- thortveitite-type indium digermanate: r²SCAN dE_g/dP 55.6 meV/GPa, theoretical band gap volume deformation potential -8.15 eV, theoretical direct band gap deformation potential ∂E<sub>g</sub>,dir/∂ln V -8.15 eV, B 147 GPa
- Rb<sub>2</sub>CeP<sub>2</sub>S<sub>7</sub> [C2]: r2SCAN+rVV10 dE_g/dP -45.5 meV/GPa, theoretical band gap volume deformation potential 0.58 eV, theoretical direct band gap deformation potential ∂E<sub>g</sub>,dir/∂ln V 0.57 eV, fractional change in magnetic moment per fractional change in volume 0.01, B 12.7 GPa
- La2NiIrO6 [P21/c]: r2SCAN+U dE_g/dP -7.9 meV/GPa, theoretical band gap volume deformation potential 1.35 eV, theoretical direct band gap deformation potential ∂E<sub>g</sub>,dir/∂ln V 0.98 eV, fractional change in magnetic moment per fractional change in volume 0.28, B 170 GPa
- magnesium nickel cobalt oxide MgNiCo<sub>5</sub>O<sub>12</sub> [P1]: r2SCAN+U+rVV10 dE_g/dP -24.7 meV/GPa, theoretical band gap volume deformation potential 1.81 eV, fractional change in magnetic moment per fractional change in volume 0.79, B 73.2 GPa
- simmonsite (Na<sub>2</sub>LiAlF<sub>6</sub>): r²SCAN dE_g/dP 103 meV/GPa, theoretical band gap volume deformation potential -6.78 eV, theoretical direct band gap deformation potential ∂E<sub>g</sub>,dir/∂ln V -6.79 eV, B 66.0 GPa
- SrMgSe2 [R-3m]: r2SCAN+rVV10 dE_g/dP -48.7 meV/GPa, theoretical band gap volume deformation potential 2.71 eV, theoretical direct band gap deformation potential ∂E<sub>g</sub>,dir/∂ln V -4.96 eV, B 55.6 GPa
- Eu<sub>2</sub>GeS<sub>4</sub> [P2<sub>1</sub>/m]: r²SCAN dE_g/dP -55.6 meV/GPa, theoretical band gap volume deformation potential 2.11 eV, theoretical direct band gap deformation potential ∂E<sub>g</sub>,dir/∂ln V 1.90 eV, fractional change in magnetic moment per fractional change in volume 0.01, B 37.9 GPa
- GST-124 [R3m]: r2SCAN+rVV10 dE_g/dP -141 meV/GPa, theoretical band gap volume deformation potential 4.31 eV, theoretical direct band gap deformation potential ∂E<sub>g</sub>,dir/∂ln V 4.39 eV, B 30.6 GPa
- Ba2GeS4 [P21/m]: r2SCAN+rVV10 dE_g/dP -31.6 meV/GPa, theoretical band gap volume deformation potential 1.06 eV, theoretical direct band gap deformation potential ∂E<sub>g</sub>,dir/∂ln V 1.06 eV, B 33.4 GPa
- TlF3 [Pnma]: r²SCAN dE_g/dP 6.6 meV/GPa, theoretical band gap volume deformation potential -0.43 eV, theoretical direct band gap deformation potential ∂E<sub>g</sub>,dir/∂ln V -1.37 eV, B 65.2 GPa
- silver indium molybdate [P-3m1]: r²SCAN dE_g/dP -66.4 meV/GPa, theoretical band gap volume deformation potential 3.88 eV, theoretical direct band gap deformation potential ∂E<sub>g</sub>,dir/∂ln V 4.09 eV, B 58.4 GPa
- BaCuP<sub>2</sub>O<sub>7</sub> [P-1]: r²SCAN dE_g/dP 10.7 meV/GPa, theoretical band gap volume deformation potential -0.61 eV, theoretical direct band gap deformation potential ∂E<sub>g</sub>,dir/∂ln V -0.52 eV, fractional change in magnetic moment per fractional change in volume 0.09, B 56.6 GPa
- cesium cobalt sulfide Cs<sub>2</sub>CoS<sub>2</sub> [Ibam]: r2SCAN+rVV10 dE_g/dP -40.9 meV/GPa, theoretical band gap volume deformation potential 1.04 eV, theoretical direct band gap deformation potential ∂E<sub>g</sub>,dir/∂ln V 0.93 eV, fractional change in magnetic moment per fractional change in volume 0.18, B 25.4 GPa
- potassium metaplumbate [P6<sub>3</sub>/mcm]: r²SCAN dE_g/dP 62.5 meV/GPa, theoretical band gap volume deformation potential -4.24 eV, theoretical direct band gap deformation potential ∂E<sub>g</sub>,dir/∂ln V -4.39 eV, B 67.9 GPa
- calcite CaCO3 [R-3c]: r²SCAN dE_g/dP 21.0 meV/GPa, theoretical band gap volume deformation potential -1.66 eV, theoretical direct band gap deformation potential ∂E<sub>g</sub>,dir/∂ln V -0.76 eV, B 79.3 GPa; vs experiment: bulk modulus = 73.3 GPa (calcite, 298 K)
- Sr<sub>2</sub>CrO<sub>4</sub>Cl [Pbcm]: r2SCAN+U dE_g/dP 5.0 meV/GPa, theoretical band gap volume deformation potential -0.27 eV, theoretical direct band gap deformation potential ∂E<sub>g</sub>,dir/∂ln V 0.01 eV, fractional change in magnetic moment per fractional change in volume 0.10, B 54.1 GPa
- FeP<sub>2</sub>O<sub>7</sub> [P2<sub>1</sub>]: r2SCAN+U dE_g/dP -8.9 meV/GPa, theoretical band gap volume deformation potential 0.50 eV, theoretical direct band gap deformation potential ∂E<sub>g</sub>,dir/∂ln V 2.28 eV, fractional change in magnetic moment per fractional change in volume 0.21, B 56.0 GPa
- BaCuTeF [P4/nmm]: r²SCAN dE_g/dP -31.2 meV/GPa, theoretical band gap volume deformation potential 1.57 eV, theoretical direct band gap deformation potential ∂E<sub>g</sub>,dir/∂ln V 1.57 eV, B 50.5 GPa
- yttrium scandium nitride YSc<sub>2</sub>N<sub>3</sub> [Immm]: r²SCAN dE_g/dP -9.2 meV/GPa, theoretical band gap volume deformation potential 1.78 eV, theoretical direct band gap deformation potential ∂E<sub>g</sub>,dir/∂ln V 2.53 eV, B 194 GPa
- SrB<sub>4</sub>S<sub>7</sub> [Pmn2<sub>1</sub>]: r²SCAN dE_g/dP -56.0 meV/GPa, theoretical band gap volume deformation potential 3.95 eV, theoretical direct band gap deformation potential ∂E<sub>g</sub>,dir/∂ln V 3.17 eV, B 70.5 GPa
- NiRhTeO<sub>6</sub> [P4<sub>2</sub>nm]: r2SCAN+U dE_g/dP 0.9 meV/GPa, theoretical band gap volume deformation potential -0.18 eV, theoretical direct band gap deformation potential ∂E<sub>g</sub>,dir/∂ln V -0.92 eV, fractional change in magnetic moment per fractional change in volume 0.00, B 210 GPa
- BaCrSe2F [P21/m]: r²SCAN dE_g/dP -1.7 meV/GPa, theoretical band gap volume deformation potential 0.09 eV, theoretical direct band gap deformation potential ∂E<sub>g</sub>,dir/∂ln V 0.40 eV, fractional change in magnetic moment per fractional change in volume 0.32, B 53.5 GPa
- InSbS [C2/m]: r2SCAN+rVV10 dE_g/dP -93.4 meV/GPa, theoretical band gap volume deformation potential 1.68 eV, theoretical direct band gap deformation potential ∂E<sub>g</sub>,dir/∂ln V 3.49 eV, B 18.0 GPa
- Pb<sub>2</sub>Sb<sub>2</sub>S<sub>5</sub> [Pnma]: r2SCAN+rVV10 dE_g/dP -32.1 meV/GPa, theoretical band gap volume deformation potential 1.08 eV, theoretical direct band gap deformation potential ∂E<sub>g</sub>,dir/∂ln V 0.80 eV, B 33.6 GPa
- RbSc(SeO3)2 [P63mc]: r²SCAN dE_g/dP -35.1 meV/GPa, theoretical band gap volume deformation potential 0.90 eV, theoretical direct band gap deformation potential ∂E<sub>g</sub>,dir/∂ln V 1.16 eV, B 25.7 GPa
- calcium gallium niobium oxide Ca<sub>2</sub>GaNbO<sub>6</sub> [C2/m]: r²SCAN dE_g/dP 25.0 meV/GPa, theoretical band gap volume deformation potential -4.57 eV, theoretical direct band gap deformation potential ∂E<sub>g</sub>,dir/∂ln V -4.57 eV, B 182 GPa
- AgAuIn2S4 [I-42m]: r2SCAN+rVV10 dE_g/dP 24.1 meV/GPa, theoretical band gap volume deformation potential -1.64 eV, theoretical direct band gap deformation potential ∂E<sub>g</sub>,dir/∂ln V -1.64 eV, B 67.9 GPa
- chromic sulphate [R-3]: r2SCAN+U dE_g/dP 52.5 meV/GPa, theoretical band gap volume deformation potential -3.35 eV, theoretical direct band gap deformation potential ∂E<sub>g</sub>,dir/∂ln V -3.37 eV, fractional change in magnetic moment per fractional change in volume 0.01, B 63.8 GPa
- Pb3Zr2TiO9 [P3m1]: r²SCAN dE_g/dP -5.7 meV/GPa, theoretical band gap volume deformation potential 0.74 eV, theoretical direct band gap deformation potential ∂E<sub>g</sub>,dir/∂ln V 0.40 eV, B 128 GPa
- C<sub>10</sub>H<sub>6</sub>CaN<sub>4</sub>O<sub>4</sub> [I4<sub>1</sub>/amd]: r2SCAN+rVV10 dE_g/dP -40.4 meV/GPa, theoretical band gap volume deformation potential 1.21 eV, theoretical direct band gap deformation potential ∂E<sub>g</sub>,dir/∂ln V 1.22 eV, B 30.0 GPa
- monoclinic tripotassium hexacyanoferrate: r²SCAN dE_g/dP -28.3 meV/GPa, theoretical band gap volume deformation potential 0.52 eV, theoretical direct band gap deformation potential ∂E<sub>g</sub>,dir/∂ln V 0.52 eV, fractional change in magnetic moment per fractional change in volume 0.01, B 18.6 GPa
- C<sub>6</sub>H<sub>5</sub>BrN<sub>2</sub>O [P2<sub>1</sub>/c]: r2SCAN+rVV10 dE_g/dP -161 meV/GPa, theoretical band gap volume deformation potential 1.92 eV, theoretical direct band gap deformation potential ∂E<sub>g</sub>,dir/∂ln V 1.92 eV, B 11.9 GPa